Task: estimate the r²SCAN+rVV10 result for monolayer h-BN on Ta(100).
Answer: unrelaxed work of separation W_sep 1.210 J/m2, equilibrium interlayer distance d_eq 2.459 Å, work function Φ of the contact 3.949 eV and vacuum level shift on adding the 2D layer -0.913 eV

Task: estimate the DFT-r2SCAN result for Ca5Mg4In4 [I4/m, no. 87].
Answer: total magnetic moment per atom 0.0 μ_B/atom

Task: estimate the DFT-r2SCAN result for Sr2ZnSn3 [Pmm2, no. 25].
Answer: ρ × λ (worst axis) 36.2 ×10⁻¹⁶ Ω m²

Q: What does DFT-HSE06 give for hexagonal tungsten bronze iron trifluoride?
A: The highest Fe on-site moment magnitude within atom-centered spheres is 4.13 μ_B and the highest F on-site moment magnitude within atom-centered spheres is 0.16 μ_B.
In the lab, FeF3 (pyrochlore, Fd-3m) shows an ordered moment of 3.32 μB (for Fe, neutron diffraction).